Simulation summary

Within r²SCAN+rVV10, SnZn2Se4 (P-42m) is found to have a ratio of bulk modulus to shear modulus of 1.84, a longitudinal elastic wave velocity (v_l) of 3.86 km/s, a shear sound velocity of 2.17 km/s, a Debye-averaged speed of sound of 2.41 km/s, a Debye temperature of 245 K and a glass limit of κ_lat of 0.53 W/m-K. Within r2SCAN meta-GGA, FeV3Nb2 (P63/mmc) (remark: metallic, and in good metals electrons carry most of the heat) is found to have a ratio of bulk modulus to shear modulus of 2.45, a longitudinal elastic wave velocity (v_l) of 6.25 km/s, a shear sound velocity of 3.21 km/s, a Debye-averaged speed of sound of 3.60 km/s, a Debye temperature of 438 K and a glass limit of κ_lat of 1.2 W/m-K. Within r²SCAN+rVV10, Nb3Rb2Cl9 (C2/m) is found to have a ratio of bulk modulus to shear modulus of 3.31, a longitudinal elastic wave velocity (v_l) of 2.55 km/s, a shear sound velocity of 1.18 km/s, a Debye-averaged speed of sound of 1.33 km/s, a Debye temperature of 134 K and a glass limit of κ_lat of 0.31 W/m-K. Within r2SCAN meta-GGA, LaTiIr2Zn (I-4m2) (remark: metallic, and in good metals electrons carry most of the heat) is found to have a ratio of bulk modulus to shear modulus of 5.11, a longitudinal elastic wave velocity (v_l) of 3.98 km/s, a shear sound velocity of 1.57 km/s, a Debye-averaged speed of sound of 1.78 km/s, a Debye temperature of 198 K and a glass limit of κ_lat of 0.55 W/m-K. Within r2SCAN meta-GGA, orthorhombic perovskite rubidium niobate is found to have a ratio of bulk modulus to shear modulus of 2.27, a longitudinal elastic wave velocity (v_l) of 5.22 km/s, a shear sound velocity of 2.75 km/s, a Debye-averaged speed of sound of 3.08 km/s, a Debye temperature of 382 K and a glass limit of κ_lat of 1.0 W/m-K. Within r2SCAN meta-GGA, In4AuRh (P4/mmm) (remark: metallic, and in good metals electrons carry most of the heat) is found to have a ratio of bulk modulus to shear modulus of 3.27, a longitudinal elastic wave velocity (v_l) of 3.67 km/s, a shear sound velocity of 1.71 km/s, a Debye-averaged speed of sound of 1.93 km/s, a Debye temperature of 204 K and a glass limit of κ_lat of 0.50 W/m-K. C4H10Hg2O6P2 (P21/c) was studied in r²SCAN+rVV10, where its ratio of bulk modulus to shear modulus equals 4.32, its longitudinal elastic wave velocity (v_l) equals 3.29 km/s, its shear sound velocity equals 1.38 km/s, its Debye-averaged speed of sound equals 1.56 km/s, its Debye temperature equals 214 K and its glass limit of κ_lat equals 0.71 W/m-K. Within r2SCAN meta-GGA, LaSr2F8 (Immm) is found to have a ratio of bulk modulus to shear modulus of 2.11, a longitudinal elastic wave velocity (v_l) of 4.89 km/s, a shear sound velocity of 2.64 km/s, a Debye-averaged speed of sound of 2.94 km/s, a Debye temperature of 364 K and a glass limit of κ_lat of 0.98 W/m-K. PtNiCaGe2 (I-4m2) was studied in r2SCAN meta-GGA (remark: metallic, and in good metals electrons carry most of the heat), where its ratio of bulk modulus to shear modulus equals 3.40, its longitudinal elastic wave velocity (v_l) equals 4.13 km/s, its shear sound velocity equals 1.90 km/s, its Debye-averaged speed of sound equals 2.14 km/s, its Debye temperature equals 245 K and its glass limit of κ_lat equals 0.65 W/m-K. Within r²SCAN+rVV10, rubidium trisulfide (Cmc21) is found to have a ratio of bulk modulus to shear modulus of 1.91, a longitudinal elastic wave velocity (v_l) of 3.24 km/s, a shear sound velocity of 1.80 km/s, a Debye-averaged speed of sound of 2.00 km/s, a Debye temperature of 193 K and a glass limit of κ_lat of 0.40 W/m-K. Within r2SCAN meta-GGA, gallium selenate (R-3) is found to have a ratio of bulk modulus to shear modulus of 1.71, a longitudinal elastic wave velocity (v_l) of 5.03 km/s, a shear sound velocity of 2.88 km/s, a Debye-averaged speed of sound of 3.20 km/s, a Debye temperature of 399 K and a glass limit of κ_lat of 1.1 W/m-K. Sc4GaC2Sb (P-6m2) was studied in r2SCAN meta-GGA (remark: metallic, and in good metals electrons carry most of the heat), where its ratio of bulk modulus to shear modulus equals 1.51, its longitudinal elastic wave velocity (v_l) equals 6.38 km/s, its shear sound velocity equals 3.79 km/s, its Debye-averaged speed of sound equals 4.19 km/s, its Debye temperature equals 480 K and its glass limit of κ_lat equals 1.1 W/m-K. defect chalcopyrite Al2HgTe4 was studied in r²SCAN+rVV10, where its ratio of bulk modulus to shear modulus equals 1.82, its longitudinal elastic wave velocity (v_l) equals 3.21 km/s, its shear sound velocity equals 1.81 km/s, its Debye-averaged speed of sound equals 2.01 km/s, its Debye temperature equals 188 K and its glass limit of κ_lat equals 0.38 W/m-K. NbLiRb2S4 (P-1) was studied in r²SCAN+rVV10, where its ratio of bulk modulus to shear modulus equals 2.02, its longitudinal elastic wave velocity (v_l) equals 3.42 km/s, its shear sound velocity equals 1.86 km/s, its Debye-averaged speed of sound equals 2.08 km/s, its Debye temperature equals 204 K and its glass limit of κ_lat equals 0.43 W/m-K. Within r²SCAN+rVV10, HfBa2Te2S2 (I4/mmm) is found to have a ratio of bulk modulus to shear modulus of 1.83, a longitudinal elastic wave velocity (v_l) of 3.89 km/s, a shear sound velocity of 2.19 km/s, a Debye-averaged speed of sound of 2.44 km/s, a Debye temperature of 231 K and a glass limit of κ_lat of 0.47 W/m-K. Within r²SCAN+rVV10, TlK4I5 (I4/m) is found to have a ratio of bulk modulus to shear modulus of 2.13, a longitudinal elastic wave velocity (v_l) of 2.50 km/s, a shear sound velocity of 1.35 km/s, a Debye-averaged speed of sound of 1.50 km/s, a Debye temperature of 128 K and a glass limit of κ_lat of 0.24 W/m-K.